First-principles data

| crystal | symmetry | theory | remark | enthalpy of formation [eV atom⁻¹] |
|---|---|---|---|---|
| AuInNiPd | Pmmm | r²SCAN | - | -0.26 |
| Ti3Nb7B20 | Pmmm | r²SCAN | - | -0.88 |
| ordered In0.6Al0.4P0.8As0.2 | R3m | SevenNet-0 (machine-learned potential) | - | -0.35 |
| AgBi2In3 | Cmcm | r2SCAN+rVV10 | - | 0.09 |
| Bi2GeTi6 | P-62m | r²SCAN | - | -0.38 |
| S3SnTl2 | C2/m | optB86b-vdW | - | -0.43 |
| Br3NPuY | C2/m | r2SCAN+rVV10 | - | -2.00 |
| Y2NiGa7 | P4mm | r²SCAN | - | -0.54 |
| N3ScTi2 | P-3m1 | r²SCAN | - | -2.02 |
| CsLu7S11 | Cmce | MS2 | - | -2.14 |
| AgLi2Sn | Fm-3m | r²SCAN | - | -0.28 |
| BaLaF5 | C2/c | PET-MAD-S 1.6 (machine-learned potential) | - | -4.39 |
| Ti4CrCo3 | P4/mmm | r²SCAN | - | -0.29 |
| Ag8Co | I4/mmm | vdW-DF-cx | doubtful: it includes the strain energy of another functional's geometry | 0.18 |
| Ge2Hg2OSe | P2_1/m | GGA-PBEsol | - | -0.32 |
| Sr4Au9In13 | P-6m2 | r²SCAN | - | -0.56 |